Simulation summary

r²SCAN predicts that BaGa2O4 (barium gallate) (space group Ama2, #40) (temp. 300 K) has a κph of 1.2 W/m-K, an isotopically pure lattice thermal conductivity of 1.2 W/m-K, a polycrystalline lattice thermal conductivity (100 nm grain size) of 1.1 W/m-K, a lattice contribution to the thermal diffusivity of 0.58 mm²/s, a heat capacity at constant volume (Cv) of 2.05 MJ/(m³ K) and a heat-capacity-weighted anharmonic phonon linewidth as a percentage of frequency of 6.5.

r²SCAN predicts that NaPtTeO6 (space group P-31c) has a bulk resistivity times mean free path along the axis where the product is largest of 120 ×10⁻¹⁶ Ω m² and a spin polarisation of the current of -100 %.

r²SCAN+rVV10 predicts that monoclinic Sr2B2O5(100)/tetragonal CuGaSe2(101), coincidence cell 2 has a work of separation of 1.09 J/m^2, a minimum interfacial distance of 1.89 Å and an interfacial dipole energy of -2.58 eV.

r²SCAN+rVV10 predicts that monoclinic PbTi3O7(100)/monoclinic Sr2B2O5(001) has a work of separation of 1.31 J/m^2, a minimum interfacial distance of 2.04 Å and an interfacial dipole energy of 0.53 eV.

r²SCAN+rVV10 gives amorphous 38.5Ta2O5-46.2TiO2-15.4Nb2O5 (mol%) (remark: a learned potential made the glass; this method failed its lab check; its conductivities tend to be low) a κAF at 100 K of 0.379 W/m-K, a κAF at 150 K of 0.519 W/m-K, a κAF at 200 K of 0.618 W/m-K, a κAF at 250 K of 0.691 W/m-K, a κAF at 400 K of 0.815 W/m-K and a κAF at 500 K of 0.856 W/m-K.

r²SCAN+rVV10 gives C8H12N2O8Zn (space group P21/c, #14) an effective mass of electrons at an angle of 6° to the normal of the (100) plane of 12 m_0, an electron effective mass along [010] of 18 m_0 and a me* at 6° from c of 26 m_0.

r²SCAN+rVV10 gives Hf2ZrN4 (space group Pnma, #62) a G of 110 GPa and an elastic modulus of 283 GPa.

r²SCAN gives mawsonite Cu6Fe2SnS8 an average phonon frequency of 201 cm-1, a Debye temperature from the mean phonon frequency of 386 K, a largest frequency gap in the phonon band structure of 18 cm-1, a ZPVE of 37.4 meV per atom and a constant-volume specific heat (Cv, 298 K) of 0.444 J/g·K.

r²SCAN+rVV10 gives GaBr3 (gallium tribromide) (space group P21/c, #14) a Ga 4s PDOS per atom integrated over occupied states of 1.0, a band center ε_4s − E_VBM of occupied Ga states of -6.95 eV, a Ga 4p PDOS per atom integrated over occupied states of 1.6, a Br 4p PDOS per atom integrated over occupied states of 5.3 and a band center ε_4p − E_VBM of occupied Br states of -1.51 eV.

r²SCAN gives LaFeRuGe2 (space group I-4m2) a ΔEf of -0.56 eV per atom.

GGA-PBEsol gives CsRbH2Br4 (space group I422) (on the lattice of CsRbH2Cl4) a one-third of the trace of the high-frequency dielectric tensor of 3.197, an isotropically averaged refractive index n(λ → ∞) of 1.788 and a Δn (ne − no) of -0.184.

r²SCAN gives Ca2Pd3O5 (space group Cccm) a minimum anti-site pair energy of 1.69 eV.

r²SCAN+SOC gives p-type conduction in ilmenite-type calcium stannate a highest power factor normalised by the relaxation time at 300 K of 40 ×10¹⁰ W/(m K² s), a highest power factor normalised by the relaxation time at 600 K of 41 ×10¹⁰ W/(m K² s) and a highest power factor normalised by the relaxation time at 900 K of 39 ×10¹⁰ W/(m K² s).

r²SCAN gives Y6PtS5 (space group C2/m, #12) an atomic volume of 21.9 Å³ per atom.

r²SCAN+rVV10 with HSE06 band edges predicts that an oxygen atom occupying a nitrogen lattice site (ON) in C6H4Ag2N8 (space group Pna21, #33) (Wyckoff 4a, (x, y, z) = (0.15, 0.28, 0.47), μi fixed by the compound's decomposition products) has a formation energy at the VBM for charge state 0 of 0.93 eV and a formation energy at the VBM for charge state -1 of 2.77 eV.

DD-RSH-CAM predicts that an yttrium atom occupying a calcium lattice site (YCa) in aragonite calcium carbonate has a charge-state transition level (+1/−1) referenced to the VBM of 6.29 eV and a charge-state transition level (+1/−1) under the CBM of 2.77 eV.

HSE06+SOC predicts that BaIn2P2 (space group P21/m) has a thermopower S (undoped, T = 600 K) of -330 uV/K and a thermopower S (undoped, T = 900 K) of -206 uV/K.

r²SCAN gives Nb3WIr4 (space group Pmmm) an atomic volume of 15.6 Å³ per atom.

r²SCAN+U and HSE06 predicts that Ba4FeTi2O10 (space group Cmce) has a highest polar longitudinal optical phonon frequency of 803 cm-1.

r²SCAN gives Tb4As3S (space group I4/mmm, #139) a mass density of 7.74 g/cc, an energy relative to competing phases of 0 meV per atom and a total density of states (TDOS) at EF of 0.20 per eV per atom.

r²SCAN+rVV10 predicts that amorphous Ta56Ti37Nb7 oxide (remark: a learned potential made the glass) has an isochoric specific heat capacity from harmonic phonons at 100 K of 0.152 J/g·K, an isochoric specific heat capacity from harmonic phonons at 150 K of 0.229 J/g·K, an isochoric specific heat capacity from harmonic phonons at 200 K of 0.291 J/g·K, an isochoric specific heat capacity from harmonic phonons at 250 K of 0.337 J/g·K, an isochoric specific heat capacity from harmonic phonons at 300 K of 0.372 J/g·K and an isochoric specific heat capacity from harmonic phonons at 400 K of 0.419 J/g·K.

r²SCAN gives Ta8CN7 (space group Fm-3m) a Ta 5d PDOS per atom integrated over occupied states of 3.3, a centre of gravity of the occupied Ta 5d states with respect to the Fermi energy of -4.91 eV, a C 2p PDOS per atom integrated over occupied states of 3.3, a centre of gravity of the occupied C 2p states with respect to the Fermi energy of -6.19 eV, a N 2p PDOS per atom integrated over occupied states of 4.2 and a centre of gravity of the occupied N 2p states with respect to the Fermi energy of -6.95 eV.

r²SCAN+U gives Rb4La3PuO8 (space group R-3m, #166) an energy above the convex hull of 0.0 meV per atom and a mass density of 6.03 g/cc.

r²SCAN with HSE06 band edges gives a nitrogen atom occupying an oxygen lattice site (NO) in CuNbO3 (space group P21/c, #14) (Wyckoff 4e, fractional coordinates (0.05, 0.06, 0.81), defect formation energy minimized over allowed chemical potentials) a formation energy at the VBM for charge state +1 of 2.06 eV, a formation energy at the VBM for charge state 0 of 2.86 eV and a formation energy at the VBM for charge state -1 of 3.98 eV.

r²SCAN predicts that GdCrS3 (space group Pnma) has an avg. Bader vol. (Gd) of 16.0 Å³, an avg. Bader vol. (Cr) of 9.6 Å³ and an avg. Bader vol. (S) of 22.2 Å³.

r²SCAN+U predicts that Ba4NdMn3O12 (space group R-3m, #166) has a plasma frequency of 0.70 eV, a r.m.s. Fermi speed of 0.66 ×10⁵ m/s, an interconnect figure of merit ρλ of 74.2 ×10⁻¹⁶ Ω m², a minimum plasma frequency of 0.58 eV, a highest plasma frequency ωp in any direction of 0.76 eV and a ρ × λ (best axis) of 68.0 ×10⁻¹⁶ Ω m².

r²SCAN predicts that the Sr3MgGe2(011) surface (space group Ibam, #72) (Ge-terminated, with Sr beneath, from the bulk band edges) has a surface IP of 3.44 eV.

r²SCAN predicts that the 119Sn nuclear gamma resonance (NGR) spectrum of Rh5GaSn2 (space group Pbam, #55) has an isomer shift (IS) at the Sn site relative to CaSnO3 or SnO2 of 1.35 mm/s, a tin quadrupole splitting Δ of -0.70 mm/s, a tin electric field gradient (Vzz) of 8.20 ×10²¹ V/m² and a η of the EFG at Sn of 0.42.

HSE predicts that Ba4MgIn3 (space group R-3m, #166) has a computed energy band gap of 0.00 eV.

r²SCAN gives MgNi2Pt9 (space group P4/mmm, #123) a mass density of 18.04 g/cc, an energy relative to competing phases of 13 meV per atom, a cohesive energy Ec of 5.45 eV per atom and a total density of states (TDOS) at EF of 1.04 per eV per atom.

PBE0 predicts that thortveitite (Sc2Si2O7) (space group C2/m) has a computed energy band gap of 7.17 eV.

r²SCAN+rVV10 predicts that amorphous 69.1SnO2-18.6GeO2-9.3ZnO-3.1Al2O3 (mol%) (remark: a learned potential made the glass) has an isochoric specific heat capacity from harmonic phonons at 100 K of 0.165 J/g·K, an isochoric specific heat capacity from harmonic phonons at 150 K of 0.250 J/g·K, an isochoric specific heat capacity from harmonic phonons at 200 K of 0.318 J/g·K, an isochoric specific heat capacity from harmonic phonons at 250 K of 0.369 J/g·K, an isochoric specific heat capacity from harmonic phonons at 300 K of 0.408 J/g·K and an isochoric specific heat capacity from harmonic phonons at 400 K of 0.458 J/g·K.